First-principles data

r2SCAN+rVV10 gives orthorhombic CuClF (No. 59) a cell volume V (6 atoms) of 104.2 Å³.
DFT-r2SCAN predicts that alpha-quartz SiO2 has a cell volume V (9 atoms) of 113.9 Å³ and a volume per atom of 12.66 Å³.
DFT-PBE predicts that monoclinic Tb-Rh-Sn compound Tb2RhSn2 (No. 12) has a cell volume V of 489.8 Å³, a number of formula units Z of 4 and a volume per atom of 24.49 Å³.
MACE-MPA-0 (machine-learned potential) gives hexagonal Hf3Si3N8 (No. 174) a cell volume V (14 atoms) of 187.9 Å³.
HISS predicts that scheelite CaWO4 has a cell volume V (24 atoms) of 310.3 Å³ and a volume per atom of 12.93 Å³.
r2SCAN+rVV10 gives rhombohedral PbSnSSe (No. 160) a cell volume V (hexagonal axes, 24 atoms) of 636.5 Å³.
DFT-r2SCAN predicts that hexagonal Th-Rh compound Th7Rh3 (No. 186) has a cell volume V (20 atoms) of 545.8 Å³ and a volume per atom of 27.29 Å³.
DFT-r2SCAN predicts that EuPd2Al (Cmcm) has a cell volume V (16 atoms) of 321.4 Å³.